Calculated properties

Formula  Space group  Functional  Lowest plasma frequency of any direction [eV]  Highest plasma frequency of any direction [eV]  Plasma frequency along a [eV]  Plasma frequency along b [eV]  Plasma frequency along c [eV]  Root-mean-square Fermi velocity [10⁵ m/s]
orthorhombic MnFeP  Pnma  r²SCAN  1.33  1.76  1.33  1.33  1.76  2.42